Calculated properties

r2SCAN meta-GGA predicts that intermetallic Zr3Fe8Ga [R3m] has an elastic constant (C11) of 248 GPa, an elastic constant (C12) of 92.9 GPa, an elastic constant (C13) of 81.4 GPa, an elastic constant (C33) of 258 GPa, an elastic constant (C44) of 65.0 GPa and an elastic constant (C14) of -12.9 GPa.

r2SCAN meta-GGA predicts that intermetallic Ta2Nb3In [P4/mmm] has an elastic constant (C11) of 241 GPa, an elastic constant (C12) of 137 GPa, an elastic constant (C13) of 131 GPa, an elastic constant (C33) of 227 GPa, an elastic constant (C44) of 50.7 GPa and an elastic constant (C66) of 75.2 GPa.

r2SCAN meta-GGA gives the rhodium iridium phosphide RhIrP6 [C2/m] an elastic constant (C46) of 0.0 GPa.

r2SCAN meta-GGA predicts that intermetallic SrIr5Zn7 [Imm2] has an elastic constant (C11) of 275 GPa, an elastic constant (C12) of 123 GPa, an elastic constant (C13) of 93.8 GPa, an elastic constant (C22) of 265 GPa, an elastic constant (C23) of 59.5 GPa and an elastic constant (C33) of 247 GPa.